First-principles data

With r²SCAN+rVV10 shifted to the HSE06 gap, we obtain for C₁₈H₁₇FO₄ [P1̄, triclinic] a principal refractive index at 589 nm (48° from b) of 1.58, a refractive index at 589 nm for light polarized at 30° to a of 1.96 and an index of refraction at 589 nm for light polarized 42° from the c-axis of 2.78.

With r²SCAN shifted to the HSE06 gap, we obtain for the potassium lithium vanadium oxide K₂LiVO₄ [C2/m, monoclinic] a nb(589 nm) of 1.78, a refractive index at 589 nm for light polarized at 15° to a of 1.78 and an index of refraction at 589 nm for light polarized 15° from the c-axis of 1.80.

Calculations on CoPO₄ [I4̄, tetragonal] with r²SCAN+U shifted to the HSE06 gap yield a n⊥c (λ = 589 nm) of 1.82 and an index of refraction along c at a wavelength of 589 nm of 1.86.

Calculations on Cs3NaMo2S8 [P-3m1] with r²SCAN+rVV10 shifted to the HSE06 gap yield a n⊥c (λ = 589 nm) of 2.57 and an index of refraction along c at a wavelength of 589 nm of 2.59.

With r²SCAN+U shifted to the HSE06 gap, we obtain for Fe₂OF₂ [C2/c, monoclinic] a refractive index at 589 nm for light polarized at 25° to a of 1.78, an index of refraction at 589 nm for light polarized 26° from the c-axis of 1.79 and a nb(589 nm) of 1.81.

Calculations on the barium magnesium iron fluoride BaMgFeF₇ [P2₁/c, monoclinic] with r²SCAN+U shifted to the HSE06 gap yield a refractive index at 589 nm for light polarized at 30° to a of 1.53, a nb(589 nm) of 1.54 and an index of refraction at 589 nm for light polarized 33° from the c-axis of 1.55.

With r²SCAN shifted to the HSE06 gap, we obtain for clinopyroxene NaInGe₂O₆ a nb(589 nm) of 1.78, an index of refraction at 589 nm for light polarized 9° from the c-axis of 1.78 and a refractive index at 589 nm nearly normal to the bc plane of 1.79.

Calculations on CaTi2SnO6 [Amm2] with r²SCAN shifted to the HSE06 gap yield an index of refraction along a at a wavelength of 589 nm of 2.25, a nb(589 nm) of 2.30 and an index of refraction along c at a wavelength of 589 nm of 2.30.

Calculations on the magnesium gallium sulfide Mg₂Ga₂S₅ [P3̄m1, trigonal] with r²SCAN+rVV10 shifted to the HSE06 gap yield a n⊥c (λ = 589 nm) of 2.37 and an index of refraction along c at a wavelength of 589 nm of 2.47.

With r²SCAN+rVV10 shifted to the HSE06 gap, we obtain for ordered HfSe₁.₅S₀.₅ [P3̄m1, trigonal] a n⊥c (λ = 589 nm) of 4.08 and an index of refraction along c at a wavelength of 589 nm of 3.27.

Calculations on C₂H₆AlF₄N₅ [Fdd2, orthorhombic] with r²SCAN+rVV10 shifted to the HSE06 gap yield an index of refraction along a at a wavelength of 589 nm of 1.60, a nb(589 nm) of 1.66 and an index of refraction along c at a wavelength of 589 nm of 1.47.

With r²SCAN+rVV10 shifted to the HSE06 gap, we obtain for the rubidium potassium lanthanum chloride RbK₂LaCl₆ [R3, rhombohedral] a n⊥c (λ = 589 nm) of 1.58 and an index of refraction along c at a wavelength of 589 nm of 1.57.

With r²SCAN shifted to the HSE06 gap, we obtain for Cu2InAlSe2S2 [C2] a nb(589 nm) of 2.86, an index of refraction at 589 nm for light polarized 33° from the c-axis of 2.90 and a refractive index at 589 nm for light polarized at 12° to a of 2.92.

Calculations on the platinum tin selenide PtSnSe [Pca2₁, orthorhombic] with r²SCAN shifted to the HSE06 gap yield an index of refraction along a at a wavelength of 589 nm of 4.81, a nb(589 nm) of 5.05 and an index of refraction along c at a wavelength of 589 nm of 4.85.

Calculations on K₃EuSb₂O₆ [P3̄m1, trigonal] with r²SCAN shifted to the HSE06 gap yield a n⊥c (λ = 589 nm) of 1.91 and an index of refraction along c at a wavelength of 589 nm of 1.80.

With r²SCAN+rVV10 shifted to the HSE06 gap, we obtain for C₃H₃KO₃ [P2₁/c, monoclinic] a refractive index at 589 nm for light polarized at 35° to a of 1.46, an index of refraction at 589 nm for light polarized 41° from the c-axis of 1.53 and a nb(589 nm) of 1.65.